| formula | symmetry | theory | result |
|---|---|---|---|
| Mg2Cd3HgTe6 | Cm | PBE | unit cell volume 857.9 Å³; number of formula units Z 2 |
| K$_{2}$UO$_{4}$ | I4/mmm | r²SCAN+rVV10 | unit cell volume 245.0 Å³; number of formula units Z 2; volume per atom 17.50 Å³ |
| In$_{2}$AlAs$_{3}$ | I4/mmm | LDA | unit cell volume (12 atoms) 249.4 Å³ |
| Nb$_{4}$Ru$_{5}$Sn$_{4}$ | P-43m | r2SCAN | unit cell volume 241.5 Å³; number of formula units Z 1; volume per atom 18.58 Å³ |
| MgCd$_{3}$Zn$_{2}$O$_{6}$ | Cm | PBEsol | unit cell volume (Z = 2) 332.9 Å³ |
| PbScO$_{2}$F | Cmcm | r²SCAN+rVV10 | unit cell volume (20 atoms) 276.0 Å³; volume per atom 13.80 Å³ |
| YCo4C4 | P42/nmc | PBE | unit cell volume (Z = 2) 165.2 Å³ |
| Sr$_{6}$Au$_{2}$P | Pnnm | r2SCAN | unit cell volume (Z = 2) 745.4 Å³ |
| Rb$_{2}$TeF$_{4}$Br$_{2}$ | I4/mmm | r2SCAN | unit cell volume (Z = 2) 498.6 Å³ |
| rock-salt TiC | - | PBEsol | unit cell volume 79.14 Å³; number of atoms in the cell 8 |
| SrRhZn$_{2}$ | R-3m | r2SCAN | unit cell volume (hexagonal axes, 36 atoms) 700.9 Å³ |
| AuZnGa | F-43m | r2SCAN | unit cell volume 220.4 Å³; number of atoms in the cell 12; volume per atom 18.37 Å³ |
| YSc$_{3}$O | P2$_{1}$/c | r2SCAN | unit cell volume 414.0 Å³; number of formula units Z 4 |
| WMoS3Se | P3m1 | r²SCAN+rVV10 | unit cell volume 112.0 Å³; number of atoms in the cell 6 |
| CsCl-type ScAl | - | PET-OMAD-S (machine-learned potential) | unit cell volume 37.40 Å³; number of atoms in the cell 2 |
| rock-salt RbCl | Fm-3m | MACE-MPA-0 (machine-learned potential) | unit cell volume 296.1 Å³; number of atoms in the cell 8 |